DFT results

Task: estimate the r2SCAN with HSE06 band edges result for Vac_Cr in AgBiCr2O8 (No. 82) (2d site at (0, 0.5, 0.75)) (remark: By its imaginary polar vibration the perfect crystal would distort at 0 K, and these numbers are for the undistorted form).
Answer: spectral width of the emission at T = 300 K (e⁻ capture, initial q = -5) 0.33 eV

Task: estimate the r2SCAN with HSE06 band edges result for Mg_Li in lithium hexafluorohafnate (Li2HfF6) (No. 162) (remark: further charges may be stable).
Answer: PL FWHM (300 K, hole capture, initial charge 0) 0.82 eV